DFT results

Task: estimate the r²SCAN+U result for BiFeO4 (I41md).
Answer: energy above the ground-state hull 43 meV per atom, density ρ 7.49 g/cm³ and formation energy with SOC -1.187 eV/atom

Q: What does DFT (r2SCAN) give for 12H-Na2Ba6Cr2Ru2O17?
A: The energy above the ground-state hull is 0.0 meV per atom, the crystal binding energy relative to isolated atoms is 5.25 eV/atom and the density ρ is 5.50 g/cm³.

Q: What does DFT (r2SCAN) give for alpha-praseodymium metaborate (remark: 4f levels left out)?
A: The energy above the ground-state hull is 0.0 meV per atom and the density ρ is 4.33 g/cm³.

Q: What does DFT (r2SCAN) give for RbTl2PaF8 (I-4m2)?
A: The energy above the ground-state hull is 5 meV per atom, the crystal binding energy relative to isolated atoms is 4.77 eV/atom, the density ρ is 6.27 g/cm³ and the formation energy with SOC is -3.223 eV/atom.

Q: What does r²SCAN+rVV10 give for ikaite (CaCO3·6H2O)?
A: The energy above the ground-state hull is 0.0 meV per atom, the crystal binding energy relative to isolated atoms is 4.14 eV/atom and the density ρ is 1.93 g/cm³.
When it is measured, the density is 1.8 g/cm³ (293 K).

Q: What does r²SCAN+U give for Li3Co(CO3)(PO4) (P21/m)?
A: The energy above the ground-state hull is 52 meV per atom and the density ρ is 2.99 g/cm³.

Q: What does r²SCAN+U+rVV10 give for CdFe2Br8 (C2/m)?
A: The energy above the ground-state hull is 52 meV per atom and the density ρ is 4.20 g/cm³.

Q: What does r²SCAN+rVV10 give for SbPO2F6 (P-1)?
A: The energy above the ground-state hull is 0.0 meV per atom, the crystal binding energy relative to isolated atoms is 4.24 eV/atom, the density ρ is 3.65 g/cm³ and the formation energy with SOC is -2.502 eV/atom.

Q: What does r²SCAN+rVV10 give for MgInCl3 (Pnma)?
A: The energy above the ground-state hull is 0.0 meV per atom, the crystal binding energy relative to isolated atoms is 3.42 eV/atom and the density ρ is 3.37 g/cm³.

Q: What does DFT (r2SCAN) give for Ho4TiO4Se4 (C2/m) (remark: 4f levels left out)?
A: The energy above the ground-state hull is 0.0 meV per atom and the density ρ is 7.42 g/cm³.

Task: estimate the r²SCAN+rVV10 result for C2H6N8O4 (P-1).
Answer: energy above the ground-state hull 570 meV per atom, crystal binding energy relative to isolated atoms 4.03 eV/atom and density ρ 1.75 g/cm³

Q: What does DFT (r2SCAN) give for Na3Sc2SbS6 (C2/m)?
A: The energy above the ground-state hull is 21 meV per atom, the crystal binding energy relative to isolated atoms is 4.22 eV/atom, the density ρ is 3.12 g/cm³ and the formation energy with SOC is -1.591 eV/atom.